DFT results

Task: estimate the r²SCAN+U result for Cr1 O2 Sr1 (space group P4/mmm).
Answer: bulk modulus 119 GPa

Q: What does r²SCAN+U give for O4 Pd1 W1 (space group C2/c)?
A: The bulk modulus is 20 GPa.

Q: What does r²SCAN+U give for F7 Mn6 O5 (space group Amm2)?
A: The bulk modulus is 124 GPa.

When Ba2 O8 Si2 Ti1 (P4bm) is measured, the bulk modulus is 77.6 GPa (fresnoite, 298 K, adiabatic).
Task: estimate the r²SCAN+U result for Ba2 O8 Si2 Ti1 (space group P4bm).
Answer: bulk modulus 90 GPa

Task: estimate the r2SCAN meta-GGA result for Cr1 Rh1 Ti1 Zn1 (space group F$\bar{4}$3m).
Answer: bulk modulus 165 GPa

Task: estimate the DFT (PBEsol) result for La2CN2O2 (space group P-3m1).
Answer: bulk modulus 107 GPa

Q: What does r2SCAN meta-GGA give for Co4 Si7 Ta4 (space group I4/mmm)?
A: The bulk modulus is 237 GPa.

Q: What does r2SCAN meta-GGA give for H1 Na1 O7 P2 Zn1 (space group P$\bar{1}$)?
A: The bulk modulus is 66 GPa.

Task: estimate the r2SCAN meta-GGA result for BaHgO2 (space group I4/mcm).
Answer: bulk modulus 62 GPa

Q: What does r2SCAN meta-GGA give for Ta10Al6B (space group P-31m)?
A: The bulk modulus is 190 GPa.

Task: estimate the PET-OMAD-S (machine-learned potential) result for C1 N2 V1 W2 (space group Amm2).
Answer: bulk modulus 346 GPa

Task: estimate the DFT (PBEsol) result for Cu4 Li1 Y1 (space group F$\bar{4}$3m).
Answer: bulk modulus 97 GPa

Task: estimate the r2SCAN meta-GGA result for Ge1 Mg1 Pd4 Zn2 (space group P4/mmm).
Answer: bulk modulus 140 GPa

Task: estimate the r2SCAN meta-GGA result for In1 Mg3 N1 (space group Pm$\bar{3}$m).
Answer: bulk modulus 77 GPa

Q: What does r²SCAN+rVV10 give for As1 Bi4 La8 Te3 (space group R$\bar{3}$m)?
A: The bulk modulus is 58 GPa.

Task: estimate the r2SCAN meta-GGA result for Mg3 Ni1 (space group P4$_{2}$/mnm).
Answer: bulk modulus 55 GPa

Task: estimate the r2SCAN meta-GGA result for Ni1 Pd1 Sr6 (space group P$\bar{3}$1c).
Answer: bulk modulus 18 GPa

Task: estimate the r2SCAN meta-GGA result for CoBe (space group Pm-3m).
Answer: bulk modulus 208 GPa

Task: estimate the MACE-MPA-0 (machine-learned potential) result for Li5Ni (space group P-62m).
Answer: bulk modulus 27 GPa

Q: What does PET-MAD-S 1.6 (machine-learned potential) give for F3 Ga2 (space group C2/m)?
A: The bulk modulus is 48 GPa.

Q: What does HSE06 hybrid DFT give for Mo1 Pt6 Zn1 (space group P4/mmm)?
A: The bulk modulus is 256 GPa.

Q: What does r2SCAN meta-GGA give for Al1 Pd1 Zr1 (space group P$\bar{6}$2c)?
A: The bulk modulus is 146 GPa.

Q: What does PET-OMat-S (machine-learned potential) give for Mn2 Ni1 Pd1 Pt2 Ru2 (space group C2/m) (at the lattice parameters of Fe$_{2}$Pt$_{2}$PdMn$_{2}$Ni)?
A: The bulk modulus is 222 GPa.

Task: estimate the r2SCAN meta-GGA result for N2 Ta1 Y1 (space group Pnma).
Answer: bulk modulus 231 GPa

Task: estimate the r2SCAN meta-GGA result for Al1 Sb4 Sn1 Zr10 (space group I422).
Answer: bulk modulus 117 GPa

Task: estimate the r2SCAN meta-GGA result for Cu3Ag2Au2 (space group C2/m).
Answer: bulk modulus 135 GPa

Q: What does r2SCAN meta-GGA give for Al4 Cu1 Ir2 (space group R$\bar{3}$m)?
A: The bulk modulus is 174 GPa.

Q: What does MACE-MPA-0 (machine-learned potential) give for Ca1 Ir1 S6 Sr2 (space group P2$_{1}$/c)?
A: The bulk modulus is 46 GPa.

Task: estimate the r2SCAN meta-GGA result for Ge1 Ni4 Ti1 (space group C2/m).
Answer: bulk modulus 202 GPa

Q: What does r2SCAN meta-GGA give for TaNbPd (space group P4/nmm)?
A: The bulk modulus is 201 GPa.

Q: What does r2SCAN meta-GGA give for Mg3 Y4 (space group I4/mmm)?
A: The bulk modulus is 42 GPa.

Task: estimate the r2SCAN meta-GGA result for SmPdCd (space group P-62m).
Answer: bulk modulus 86 GPa